Simulation summary

With r²SCAN+rVV10, we obtain for an Au(111) (Fm-3m)/CdCl2(0001) (R-3m) stack (remark: this method failed a lab check: work of separation) a work of interfacial separation of 0.344 J m-2.

With r²SCAN+rVV10 shifted to the HSE06 gap, we obtain for Na2BeTe2 in Ibam a real part of the refractive index for E ∥ a at 589 nm of 2.44, a refractive index for 589 nm light polarised parallel to the b-axis of 2.46 and a RI at 589 nm (along c) of 2.57.

Calculations on Y2PtTe in R3m with OFR2 yield a ΔE_f of -1.35 eV atom⁻¹.

Calculations on W3Cr13 in Amm2 with DFT-r2SCAN yield a theoretical E_g (with SOC) of 0.00 eV.